Formula & Symmetry & Functional & Remark & ΔH$_{f}$ [eV per atom] & measured \\
\hline
Cu$_{2}$C$_{2}$N$_{2}$SeS & Pm & PBEsol+D3(BJ) & doubtful: it includes the strain energy of another functional's geometry & 0.3 & - \\
Al$_{5}$Co$_{4}$V & P4/mmm & SevenNet-0 (machine-learned potential) & - & -0.6 & - \\
GaInGe$_{2}$Te & C222$_{1}$ & r2SCAN+rVV10 & - & -0.1 & - \\
VHf$_{3}$O$_{8}$ & Immm & DFT-LDA & doubtful: it includes the strain energy of another functional's geometry & -3.6 & - \\
C$_{9}$H$_{12}$N$_{2}$O$_{7}$S & P$\bar{1}$ & r2SCAN+rVV10 & - & -0.6 & - \\
AlLuH$_{6}$ & R$\bar{3}$m & HSE06 hybrid DFT & doubtful: it includes the strain energy of another functional's geometry & -0.3 & - \\
HgBr2 & P-3m1 & r2SCAN+rVV10 & - & -0.5 & HgBr2 (Cmc21): formation enthalpy -40.8 kcal/mol, or -0.59 eV/atom (single crystal, 298 K) \\
Cr$_{5}$La$_{5}$O$_{14}$ & C2/c & HSE06 hybrid DFT & - & -3.0 & - \\